Computed values

According to r2SCAN+rVV10 with HSE06 band edges, the O vacancy in C₉H₇NO₄Zn (C2/c, no. 15) (8f site, fractional coordinates 0.06, 0.1, 0.57) has a zero phonon line (electron capture at charge +1) of 2.68 eV, a relaxation energy (electron capture at charge +1) of 1.46 eV, a mean phonon energy (electron capture at charge +1) of 67 meV, a classical barrier to nonradiative capture (electron capture at charge +1) of 0.25 eV, an emission peak if radiative (electron capture at charge +1) of 1.22 eV and an emission width at 300 K (electron capture at charge +1) of 0.79 eV.

At the r2SCAN with HSE06 band edges level, interstitial La in La4Al2O9 (P21/c) shows a zero phonon line (hole capture at charge +2) of 4.16 eV, a relaxation energy (hole capture at charge +2) of 0.79 eV, a mean phonon energy (hole capture at charge +2) of 61 meV, a lower bound on the Huang Rhys factor (hole capture at charge +2) of 13.0, a classical barrier to nonradiative capture (hole capture at charge +2) of 3.59 eV and an emission peak if radiative (hole capture at charge +2) of 3.37 eV.

At the r2SCAN with HSE06 band edges level, a native Al interstitial in kyanite-type Al₂GeO₅ (remark: further charges may be stable) shows a zero phonon line (electron capture at charge +3) of 3.36 eV and a relaxation energy (electron capture at charge +3) of 2.57 eV.

According to r2SCAN with HSE06 band edges, Br on S's site in Ag3PS4 (Pmn21) (site 4b at 0.22 0.66 0.57) has a zero phonon line (electron capture at charge 0) of 1.24 eV, a relaxation energy (electron capture at charge 0) of 1.12 eV, a mean phonon energy (electron capture at charge 0) of 21 meV and a classical barrier to nonradiative capture (electron capture at charge 0) of 0.00 eV.